First-principles data

r²SCAN+rVV10 predicts that monoclinic SrGeBr$_{4}$ (C2) has a ΔE$_{hull}$ of 39 meV/atom, a cohesive energy (E$_{coh}$) of 3.44 eV atom⁻¹ and a theoretical density of 3.97 g/cm³.
PET-OMat-S (machine-learned potential) predicts that Nb8Cr (I4/mmm) (remark: without LO-TO splitting) has a highest-frequency Γ mode without LO–TO splitting of 203 cm-1.
DFT (r2SCAN) gives the B 1s XPS peak of hexagonal TaB$_{2}$ (reference: ZrB2, in space group 191) an electron binding energy with the Fermi level taken as zero of 189.02 eV, a binding energy shift ΔE$_{B}$ of 1.12 eV, an initial-state shift of 1.23 eV and a BE shift due to core-hole screening of -0.11 eV.
DFT (r2SCAN) predicts that tetragonal ZrTa$_{4}$Nb$_{5}$ (P4/mmm) has an average net Bader charge per Zr atom of 0.70 e, an average net Bader charge per Ta atom of -0.12 e and an average net Bader charge per Nb atom of -0.05 e.
r²SCAN+U gives monoclinic Ba$_{2}$W$_{3}$O$_{10}$ (C2/m) an average net Bader charge per Ba atom of 1.66 e, an average net Bader charge per W atom of 2.96 e and an average net Bader charge per O atom of -1.22 e.
DFT (r2SCAN) predicts that orthorhombic Y$_{5}$SbS$_{4}$ (Immm) has a width of the energy range where the principal components of Re ε differ in sign of 0.00 eV and an avg. Im ε$_{inter}$ for λ from 800 to 2500 nm of 12.
DFT (r2SCAN) predicts that orthorhombic CaPtGa$_{2}$ (Cmcm) has a pressure shift rate of the highest-frequency vibrational mode of 6.0 cm-1/GPa, a Gruneisen parameter of the highest phonon mode of 1.60 and a modulus of volume elasticity of 61 GPa.
DFT (r2SCAN) predicts that trigonal Cs$_{2}$LiIrH$_{6}$ (P$\bar{3}$m1) has a ΔE$_{hull}$ of 0.0 meV/atom, a cohesive energy (E$_{coh}$) of 2.94 eV atom⁻¹, a theoretical density of 4.65 g/cm³ and a spin-orbit-corrected formation energy per atom of -0.529 eV atom⁻¹.
r²SCAN+U gives triclinic Ca$_{3}$V$_{2}$Si$_{3}$O$_{12}$ (P$\bar{1}$) an effective density of states for holes at T = 300 K of 1.6e+20 per cm³, a ΔE to next VB (same spin) of 0.00 eV and an energy distance to the opposite-spin VBM of 2.19 eV.
r²SCAN+rVV10 gives NbSe2 (P63mc) a product of resistivity and electron mean free path along the least favourable axis of 163 ×10⁻¹⁶ Ω m² and a degree of transport spin polarisation of 31 %.
HSE06 + SOC predicts that p-type transport in monoclinic Cu2MgSiTe3S (Cm, no. 8) has a peak thermoelectric power factor per relaxation time at 300 K for a thermopower magnitude of 100 μV/K or more of 6.3 ×10¹⁰ W/(m K² s).
DFT (r2SCAN) gives monoclinic MgPd$_{4}$Pt$_{2}$ (C2/m) a stiffness matrix element C$_{46}$ of 3.3 GPa.
r²SCAN+U gives Ca2Os2O7 (Fd-3m) a B$_{0}$ of 176 GPa.
r²SCAN+rVV10 gives amorphous Ge5Te66Se29 (remark: a learned potential made the glass) a total static dielectric constant of 44.1.
r²SCAN+rVV10 predicts that monoclinic Ba$_{2}$In$_{2}$Bi$_{2}$Sb (C2/m) has a closest In–Sb contact distance of 2.84 Å, a closest In–Bi contact distance of 3.20 Å and a closest Ba–Sb contact distance of 3.34 Å.
DFT (r2SCAN) gives triclinic BaAgF$_{6}$ (P$\bar{1}$) a closest Ag–F contact distance of 1.93 Å and a closest Ba–F contact distance of 2.73 Å.